DFT results

At the r2SCAN+U level, calcium manganese pyrophosphate in P1̄ (T = 600 K) shows a phonon frequency below which 50% of the heat is carried of 74 cm⁻¹ and a phonon frequency below which 90% of the heat is carried of 549 cm⁻¹. At the DFT (r2SCAN) level, InRhF6 in R-3 (at 300 K) shows a phonon frequency below which 50% of the heat is carried of 57 cm⁻¹ and a phonon frequency below which 90% of the heat is carried of 129 cm⁻¹.